DFT results

We ran DFT (r2SCAN) on orthorhombic MnFeGe (Pnma, orthorhombic) and found that its B$_{0}$ is 139 GPa.

We ran DFT (r2SCAN) on trigonal NaAgRhCl$_{6}$ (P$\bar{3}$1c, trigonal) and found that its DOS(E$_{F}$) is 0.51 per eV per atom.

We ran hybrid DFT (HSE06) on Li on Ca's site in Sr2CaP2 (Ibam) and found that its transition level ε(-1/+1) measured from the VBM is 0.52 eV and its transition level ε(-1/+1) measured down from the CBM is 1.44 eV.

We ran DFT (r2SCAN) on trigonal BaPbSO$_{6}$ (P312, trigonal) (constrained to the RaPbSO$_{6}$ lattice) and found that its min. optical phonon freq. at Γ (imag. as negative) is 81.96 cm⁻¹.

We ran r2SCAN+rVV10 on orthorhombic BaYCuTeSe$_{2}$ (Cmcm, orthorhombic) (remark: has imaginary modes) and found that its softest phonon mode frequency (negative if unstable) is -25 cm⁻¹, its highest lattice vibrational frequency is 215 cm⁻¹ and its ω$_{LO}$,max at Γ is 215 cm⁻¹.

When tetragonal Hf$_{2}$MnCo (P4/mmm, tetragonal) is calculated with DFT (r2SCAN), the density of states at the Fermi level with spin-orbit coupling is 0.58 per eV per atom and the cohesive energy including spin-orbit coupling is 5.17 eV atom⁻¹.

When triclinic C$_{18}$H$_{32}$MnN$_{2}$O$_{8}$P$_{2}$(010) (P$\bar{1}$, triclinic) (H-terminated, with H, CH (out of CH$_{2}$O), 2 H (out of C$_{2}$H$_{3}$), H, C$_{2}$H (out of C$_{2}$H$_{3}$), CO, HO (out of CH$_{2}$O), H, P and 2 H beneath) is calculated with r2SCAN+rVV10, the outward relaxation of surface H atoms relative to the slab center is 0.14 Å.

When monoclinic CoCr$_{3}$Te$_{8}$ (C2/m, monoclinic) is calculated with r2SCAN+rVV10, the magnetic moment per atom is 0.00 Bohr magnetons per atom.

We ran DFT (r2SCAN) on monoclinic La$_{6}$Rh$_{3}$Ag (P2$_{1}$/m, monoclinic) and found that its DOS(E$_{F}$) is 0.59 per eV per atom.

When tetragonal BaSr$_{8}$ (I4/mmm, tetragonal) is calculated with DFT (r2SCAN), the magnetic moment per atom is 0.18 Bohr magnetons per atom.

We ran HSE06 with spin–orbit coupling on hole-type charge carriers in triclinic ZnIn$_{2}$SeS$_{3}$ (P1, triclinic) and found that its (PF/τ)_max (300 K) is 10 ×10¹⁰ W/(m K² s), its (PF/τ)_max (600 K) is 35 ×10¹⁰ W/(m K² s) and its (PF/τ)_max (900 K) is 60 ×10¹⁰ W/(m K² s).

We ran r2SCAN+rVV10 on monoclinic MnCrSe$_{4}$ (P2/m, monoclinic) and found that its B$_{0}$ is 45 GPa.

When C3Si (Pmma) is calculated with DFT (r2SCAN), the formation energy is 0.40 eV atom⁻¹.

When antisite zinc on the silicon sublattice in chalcopyrite ZnSiSb$_{2}$ (at the defect's most favorable μ limit) is calculated with r2SCAN+rVV10 with HSE06 band edges (remark: further charges may be stable), the formation energy in the 0 charge state with the Fermi level at the valence band maximum is 0.56 eV, the formation energy in the -1 charge state with the Fermi level at the valence band maximum is 0.64 eV and the formation energy in the -2 charge state with the Fermi level at the valence band maximum is 0.92 eV.

When Fe6Ni5Zn (Cmmm) is calculated with DFT (r2SCAN), the formation energy is -0.08 eV atom⁻¹.

We ran DFT (r2SCAN) on hexagonal La$_{3}$NiIr$_{2}$Sn$_{3}$ (P$\bar{6}$2m, hexagonal) and found that its interband contribution to ε$_{2}$ at 0.5 eV is 44, its interband contribution to ε$_{2}$ at 0.75 eV is 23, its interband contribution to ε$_{2}$ at 1 eV is 29, its interband contribution to ε$_{2}$ at 1.25 eV is 31, its interband contribution to ε$_{2}$ at 1.5 eV is 28 and its interband contribution to ε$_{2}$ at 2 eV is 19.

When a fluorine-site vacancy in podlesnoite (BaCa$_{2}$(CO$_{3}$)$_{2}$F$_{2}$) is calculated with r2SCAN with HSE06 band edges (remark: further charges may be stable), the transition level ε(0/+1) measured from the VBM is 5.24 eV, the donor ionization energy (0/+1) is 1.54 eV, the acceptor ionization energy (-1/0) is 6.55 eV and the transition level ε(-1/0) measured down from the CBM is 0.22 eV.

When BiTa3O9 (P21/m) is calculated with GW (G₀W₀@r2SCAN), the calculated band gap E$_{g}$ is 4.60 eV.

We ran r2SCAN+U on orthorhombic NaV$_{2}$O$_{4}$ (Pmmn, orthorhombic) and found that its average Na Bader charge is 0.90 e, its average V Bader charge is 2.04 e and its average O Bader charge is -1.25 e.

When Fe5PtPdNi3 (Amm2) is calculated with WC, the DOS near E$_{F}$ (about ±0.2 eV) is 0.589 states/eV per atom, the spin polarization near the Fermi level is -48.30 % and the maximum atom-resolved spin moment is 2.775 μB.

When triclinic cobalt(II) pyroarsenate (Co$_{2}$As$_{2}$O$_{7}$) (P1, triclinic) is calculated with r2SCAN+U, the energy above the convex hull is 20 meV atom⁻¹ and the ρ$_{calc}$ is 4.83 g/cm3.

We ran MACE-MPA-0 (machine-learned potential) on Zr2GaS4 (P2/m) and found that its B$_{0}$ is 27 GPa.

When rhombohedral Bi$_{2}$AlCrO$_{6}$ (R3, rhombohedral) is calculated with r2SCAN+U, the V/N is 11.6 A^3/atom.

We ran GFN1-xTB (tight binding) on orthorhombic SiSn (Pmma, orthorhombic) (under 4 GPa pressure) and found that its V/N is 25.6 A^3/atom.